First-principles data

tetragonal Mn2La2O3Se2 (space group I4/mmm) by r²SCAN => energy above the hull (EAH) 0.0 meV per atom, cohesive energy per atom 5.64 eV per atom, crystallographic density Dx 6.09 g/cc
AlxGa1−xN (x = 0.25)/AlxGa1−xN (x = 0.5), pseudomorphic on Al0.25Ga0.75N(0001) by HSE06+SOC => Ec(Al0.5Ga0.5N) - Ec(Al0.25Ga0.75N) 0.290 eV, calculated band gap Eg of Al0.25Ga0.75N 3.766 eV, calculated band gap Eg of Al0.5Ga0.5N 4.231 eV
orthorhombic AlZnSr6 (space group Cmmm) by SevenNet-l3i5 (machine-learned potential) (remark: without LO-TO splitting) => highest-frequency Γ mode without LO–TO splitting 167 cm^-1
rhombohedral Ti7Ba2O16 (space group R-3), electrons in the conduction band by HSE06+SOC (remark: The electrons are so heavy that they may hop rather than move in bands, which the calculation assumes) => Seebeck coefficient at 300 K and a carrier concentration of 1e+18 cm⁻³ -804 μV/K, Seebeck coefficient at 300 K and a carrier concentration of 1e+19 cm⁻³ -605 μV/K, Seebeck coefficient at 300 K and a carrier concentration of 1e+20 cm⁻³ -407 μV/K, Seebeck coefficient at 300 K and a carrier concentration of 1e+21 cm⁻³ -210 μV/K
orthorhombic Cu2Ni3Co3 (space group Pmn21), [010]–[100] shear strain: +1.5% by MACE-MPA-0 (machine-learned potential) => strain energy per atom 0.513 meV per atom, τ 0.982 GPa
hexagonal GaV4C2Sb (space group P-6m2) by r²SCAN => minimum vanadium–carbon bond distance d_min 2.04 Å, minimum vanadium–gallium bond distance d_min 2.70 Å, minimum vanadium–antimony bond distance d_min 2.81 Å
orthorhombic barium cobaltate (010) surface (space group Cmcm), 9.6 Å thick by r²SCAN => calculated Eg 0.54 eV
tetragonal Ru3V5 (space group P4/mmm) by r²SCAN+SOC => cell volume per atom 13.2 Å³ per atom
tetragonal RuSnSr3O7 (space group I4mm), 119Sn Mössbauer spectrum by r²SCAN => isomer shift (IS) at the Sn site relative to CaSnO3 or SnO2 -0.03 mm/s, quadrupole splitting ΔEQ of Sn -0.20 mm/s, principal component of the electric field gradient at the tin site 2.45 ×10²¹ V/m², asymmetry parameter η of the Sn EFG tensor 0.00
orthorhombic SnNi2Tb2 (space group Immm) by r²SCAN => σ_abs/V for a small spherical nanoparticle in water at λ = 400–700 nm 18 μm²/μm³, σ_abs/V for a small spherical nanoparticle in water at λ = 700–1350 nm 5.2 μm²/μm³
rhombohedral Mg2B (10-11) surface (space group R3m), Mg-terminated, with Mg and Mg beneath by r²SCAN => work function Φ 3.66 eV
monoclinic Ta2YLaO8 (space group P2), biaxial ε∥ = +1.2%, (001) plane by LDA => calculated minimum vertical band gap 4.090 eV
TlFe2Br6 (space group C2) by r²SCAN+U+rVV10 => ΔHf -0.70 eV per atom
Mg4MnSTe4 (space group I-4) by AM05 (remark: doubtful) => harmonic average of the effective mass of holes over crystal directions 0.541 m_0
hexagonal AuV4C2As (space group P-6m2) by r²SCAN => N(EF) with SOC 0.69 per eV per atom
orthorhombic ScCuBaSe3 (130) surface (space group Cmcm), Cu-terminated, with Ba beneath by r²SCAN => change in distance of the outermost Cu atoms from the slab midplane on relaxation -0.51 Å